First-principles data

At the r2SCAN meta-GGA level, Ca8AuGa2 (#12) shows a λ_dip (reflectance) of 570 nm and a R at the reflectance dip of 53 %.

According to r2SCAN+rVV10, C10H14Cl2N4OZn (#2) has an effective mass of holes at an angle of 4° to [011] of 7.6 m₀.

At the r2SCAN meta-GGA level, tungsten substituting for aluminum (W_Al) in amorphous O-Al-Mg (28.6 at.% Al and 14.3 at.% Mg, balance O) (mean of the individual site values) (remark: the same calculation in HSE06 failed its lab check; a learned potential made the glass) shows a (3+/2+) defect level above the top of the valence band of 1.16 eV, a (2+/+) defect level above the top of the valence band of 2.16 eV, a (+/0) defect level above the top of the valence band of 3.00 eV and a (0/−) defect level above the top of the valence band of 3.85 eV.

According to SevenNet-0 (machine-learned potential), BaAsBS4 (#12) has an E_f of -0.91 eV per atom.

At the HSE06+SOC level, negative charge carriers (e⁻) in MoSb2O6 (#2) shows a S at carrier concentration 1e+18 cm⁻³ and T = 600 K of -629 μV/K, a S at carrier concentration 1e+19 cm⁻³ and T = 600 K of -431 μV/K, a S at carrier concentration 1e+20 cm⁻³ and T = 600 K of -233 μV/K and a S at carrier concentration 1e+21 cm⁻³ and T = 600 K of -50 μV/K.

According to r2SCAN+U shifted to the HSE06 gap, Mg2CrF6 (P42/mnm) has a refractive index at 589 nm (E ⊥ c) of 1.43 and a refractive index along the c axis at 589 nm of 1.44.

At the r2SCAN+rVV10 level, Ca3V2O8 (201) (C2/m) covered by Cu2CdSnS4 (103) (I-42m) shows an interface separation energy of 0.815 J m⁻², a shortest interatomic distance across the interface of 2.03 Å and a potential step due to the interface dipole of 1.00 eV.

According to r2SCAN+rVV10, BaY2S4 (Pnma) (at 600 K) has a 50% quantile of the κL-weighted phonon frequency distribution of 48 cm⁻¹ and a 90% quantile of the κL-weighted phonon frequency distribution of 125 cm⁻¹.

According to r2SCAN+rVV10, Ga2TeSe2 (#9) has a band center ε_5p − E_VBM of occupied Te states of -2.50 eV, a per-atom electron population of the occupied Se(4p) states of 4.4 and a band center ε_4p − E_VBM of occupied Se states of -2.64 eV.

At the r2SCAN with HSE06's shift level, amorphous Ge39Te32Se29 (remark: a learned potential made the glass; this method failed a lab check: Tauc gap, between like materials) shows a calculated optical gap E_opt from Tauc extrapolation of 0.788 eV.

According to r2SCAN meta-GGA, the (11-20) surface of LaMgPt (P-62m) (ending in Mg over 2 La) has an E_vac − EF of 2.77 eV.

At the r2SCAN meta-GGA level, the (010) surface of Er2SnS5 (Imm2) (remark: 4f levels left out) shows a VBM depth below vacuum of 6.90 eV.

At the r2SCAN meta-GGA level, LaY4Mg5 (#123) shows a G of 21.6 GPa, an elastic modulus (E) of 55.0 GPa, a Poisson's ratio ν of 0.28, a D_calc of 3.59 g/cc, an inverse volume compressibility of 40.9 GPa and a universal elastic anisotropy index of 3.9.

According to MS0, SnSi5CGe5 (#156) has a volume of 20.4 Å³/atom.

According to r2SCAN meta-GGA, Y4MgRh5 (#123) has an elastic tensor component C11 of 182 GPa, an elastic tensor component C12 of 85.7 GPa, an elastic tensor component C13 of 82.2 GPa, an elastic tensor component C33 of 195 GPa, an elastic tensor component C44 of 41.3 GPa and an elastic tensor component C66 of 45.6 GPa.

According to r2SCAN meta-GGA, CaP4O11 (#64) has a volume of 15.4 Å³/atom.

At the r2SCAN+SOC level, NbAs2 (C2/m) (remark: The undoped crystal's own electrons and holes change the coefficient by 10 μV/K or more up to 10²⁰ per cm³ at 300 K, up to 10²¹ at 600 K and up to 10²¹ at 900 K, and the second set's often at heavier doping and lower temperature too. Those values, of which some even have their sign reversed, hang on the overlap, and on giving electrons and holes the same relaxation time. r2SCAN can close a real gap. HSE06 gives these bands no gap) shows an undoped Seebeck coefficient at room temperature of 2 μV/K, an undoped Seebeck coefficient at 600 K of -11 μV/K and an undoped Seebeck coefficient at 900 K of -20 μV/K.

According to r2SCAN+rVV10 with HSE06 band edges, Ni(001) on BeAl2O4(100) (olivine structure) has a ΦBn of 4.79 eV.

At the r2SCAN meta-GGA level, ScNi6Si6 (P6/mmm) shows an average interband dielectric loss factor ε″ over the 800–2500 nm band of 32.

At the r2SCAN meta-GGA level, SrPd12Si6 (#166) shows a width of the photon-energy range with hyperbolic dispersion of 0.00 eV and an average interband dielectric loss factor ε″ over the 800–2500 nm band of 35.

According to r2SCAN meta-GGA, SrCuIn (P21/m) has a Sr 4d projected DOS at the Fermi level (states/eV per Sr atom) of 0.53, a Cu 3d projected DOS at the Fermi level (states/eV per Cu atom) of 0.11, an In 5s projected DOS at the Fermi level (states/eV per In atom) of 0.034 and an In 5p projected DOS at the Fermi level (states/eV per In atom) of 0.74.

At the r2SCAN+rVV10 level, amorphous Zr0.71Ta0.29O2.15 (remark: a learned potential made the glass) shows an isochoric specific heat capacity from harmonic phonons at 500 K of 0.460 J/g·K and an isochoric specific heat capacity from harmonic phonons at 600 K of 0.476 J/g·K.

According to r2SCAN meta-GGA, HgAg4As2 (#166) has a volume of 19.2 Å³/atom.

According to r2SCAN meta-GGA, ScAsO3 (R3m) has a highest longitudinal-optic (LO) polar mode frequency of 765 cm⁻¹.